DFT results

DFT-PBEsol predicts that Cu2CdHfSe4 (copper cadmium hafnium selenide) [I-42m, No. 121] has a conventional cell volume (Z = 2) of 379.4 Å³.
DFT-PBE predicts that CsGeI3 [R3m] has a unit cell volume (hexagonal axes) of 686.6 Å³ and a number of atoms in the cell of 15.